Calculations on LiLaSTe (R-3m) (+1.5% biaxial strain parallel to (10-10)) with DFT-r2SCAN yield a lowest optical phonon frequency at Γ (imaginary shown as negative) of 52.61 1/cm.
Calculations on ScRh4CuGa2 (P4/mmm) with DFT-r2SCAN (remark: metallic, and in good metals electrons carry most of the heat) yield a ratio of bulk to shear moduli (K/G) of 2.32, a longitudinal sound velocity of 5.61 km s⁻¹, a transverse elastic wave velocity vt of 2.94 km s⁻¹, an average acoustic velocity of 3.28 km s⁻¹, a Debye temperature of 407 K and a κph,min of 1.1 W/(m·K).
With DFT-r2SCAN, we obtain for Ni2Y3Ge4 (C2/m) a K0 of 103 GPa.
With DFT-r2SCAN, we obtain for LiSrGe2 (Pnma) an abs(CQ) for Sr of 17.8 MHz and a highest ν_NQR(Sr) of 2.97 MHz.